DFT results

We ran r2SCAN on monoclinic KAu(N3)4 (space group C2/c, No. 15) and found that its energy above hull is 572 meV/atom, its cohesive energy is 3.91 eV/atom, its density is 3.12 g/cm³ and its formation energy with spin-orbit coupling is 0.491 eV/atom.

We ran r2SCAN on NaCuTiO3 (space group Pnma) and found that its energy above hull is 47 meV/atom, its cohesive energy is 5.30 eV/atom and its density is 4.11 g/cm³.

We ran r2SCAN on trigonal CsPaH2F8 (space group P-3, No. 147) and found that its energy above hull is 49 meV/atom, its cohesive energy is 4.66 eV/atom, its density is 4.34 g/cm³ and its formation energy with spin-orbit coupling is -3.112 eV/atom.

We ran r2SCAN+rVV10 on rhombohedral La4C2S (space group R-3m, No. 166) and found that its energy above hull is 34 meV/atom, its cohesive energy is 5.92 eV/atom and its density is 5.64 g/cm³.

When orthorhombic Ba3CoRu2O9 (space group Cmcm, No. 63) is calculated with r2SCAN+U, the energy above hull is 0.0 meV/atom and the density is 6.63 g/cm³.

When monoclinic CsYGeS3 (space group P21/m, No. 11) is calculated with r2SCAN+rVV10, the energy above hull is 48 meV/atom, the cohesive energy is 4.63 eV/atom and the density is 3.70 g/cm³.

We ran r2SCAN on triclinic Y14Ge4O29F5 (space group P1, No. 1) and found that its energy above hull is 108 meV/atom, its cohesive energy is 6.33 eV/atom and its density is 4.79 g/cm³.

We ran r2SCAN+rVV10 on monoclinic LiTlCdSe3 (space group Cm, No. 8) and found that its energy above hull is 5 meV/atom, its cohesive energy is 2.95 eV/atom, its density is 5.69 g/cm³ and its formation energy with spin-orbit coupling is -0.712 eV/atom.

We ran r2SCAN on Cs3HS2O8 (space group C2/m) and found that its energy above hull is 2 meV/atom, its cohesive energy is 4.22 eV/atom and its density is 3.87 g/cm³.

We ran r2SCAN on orthorhombic FrPbF5 (space group Imma, No. 74) and found that its energy above hull is 0.0 meV/atom, its density is 5.49 g/cm³ and its formation energy with spin-orbit coupling is -2.379 eV/atom.

When monoclinic SrThI6 (space group C2/c, No. 15) is calculated with r2SCAN+rVV10, the energy above hull is 21 meV/atom, the cohesive energy is 3.71 eV/atom, the density is 4.75 g/cm³ and the formation energy with spin-orbit coupling is -1.569 eV/atom.

When Pb5AuCl12 (space group C2/m) is calculated with r2SCAN+rVV10, the energy above hull is 101 meV/atom, the cohesive energy is 3.14 eV/atom, the density is 5.18 g/cm³ and the formation energy with spin-orbit coupling is -1.103 eV/atom.